Q: What does HSE06 give for Li2La3CmSb2O12 in P1?
A: The computed smallest direct gap is 5.80 eV and the bandgap calculated with spin–orbit coupling (SOC) is 5.03 eV.

Task: estimate the HSE06 result for Lu11Y5O24 in P1.
Answer: computed smallest direct gap 5.42 eV, bandgap calculated with spin–orbit coupling (SOC) 5.39 eV and computed minimum vertical band gap in the presence of SOC 5.39 eV

Q: What does HSE06 give for CeS2 in P21/c?
A: The computed smallest direct gap is 1.68 eV.

Q: What does HSE06 give for K2UPuTe4 in P2/m?
A: The computed smallest direct gap is 0.83 eV.

Q: What does HSE06 give for Rb2Te3 in Immm?
A: The computed smallest direct gap is 1.30 eV, the bandgap calculated with spin–orbit coupling (SOC) is 1.11 eV and the computed minimum vertical band gap in the presence of SOC is 1.20 eV.

Task: estimate the HSE06 result for Sr2SeF2 in I4/mmm.
Answer: computed smallest direct gap 4.23 eV and bandgap calculated with spin–orbit coupling (SOC) 4.07 eV

Q: What does HSE06 give for gamagarite (Ba2FeV2O8(OH))?
A: The computed smallest direct gap is 3.96 eV.

Q: What does r²SCAN give for Mg2GeO4 in Imma?
A: The computed smallest direct gap is 3.71 eV.
In the lab, Mg2GeO4 (spinel, Fd-3m) shows an optical gap of 5.1 eV (film, spectroscopic ellipsometry).